Simulation summary

According to r2SCAN, Y3NiAg in C2/m, #12 has a magnetic moment of 0.63 μB/formula unit.
At the HSE06+D3 level, In2SbP in I-42d shows a magnetic moment of 0.00 μB/formula unit.
At the r2SCAN level, NaAsTeO6 in P-31c, #163 shows a magnetic moment of 0.00 μB per formula unit.
According to r2SCAN, Zr2GaBi2Sb in P-4m2, #115 has a magnetic moment of 0.00 μB/formula unit.